DFT results

With PET-OMat-S (machine-learned potential), we obtain for ordered Hf0.25Ti0.75 (space group Imm2, No. 44) a cell volume (8 atoms) of 149.5 Å³ and a volume per atom of 18.69 Å³.

With rVV10, we obtain for Sn2PdTeS4Se (space group P1) a cell volume (Z = 1) of 216.3 Å³.

Calculations on IrPt4Al5 (space group P4/m) with TM yield a cell volume (Z = 1) of 140.9 Å³.

Calculations on GaMnLa3Se7 (space group P63, No. 173) with r2SCAN+rVV10 yield a cell volume (24 atoms) of 614.2 Å³ and a volume per atom of 25.59 Å³.

With DFT (PBEsol), we obtain for Hg6S2Te3Se (space group P1, No. 1) a cell volume of 362.8 Å³ and a number of formula units Z of 1.

Calculations on ScCo3C (space group Pm-3m) with LAK yield a cell volume (Z = 1) of 55.99 Å³.

With MACE-MPA-0 (machine-learned potential), we obtain for Li7AuO4 (space group R-3m, No. 166) a cell volume (hexagonal axes, Z = 3) of 478.8 Å³.

With r2SCAN meta-GGA, we obtain for PdP2 (space group Pa-3) a cell volume of 189.2 Å³ and a number of atoms in the cell of 12.

Calculations on CrB-type SrSi with DFT (PBEsol) yield a cell volume (8 atoms) of 214.3 Å³.

With PET-OMAD-S (machine-learned potential), we obtain for SbBN2 (space group P3m1, No. 156) a cell volume (4 atoms) of 42.45 Å³ and a volume per atom of 10.61 Å³.

With r2SCAN meta-GGA, we obtain for TaK2SbO6 (space group R3, No. 146) a cell volume (hexagonal axes, Z = 3) of 462.0 Å³.

Calculations on Co2Mn (space group P-3m1, No. 164) with r2SCAN meta-GGA yield a cell volume of 35.52 Å³ and a number of atoms in the cell of 3.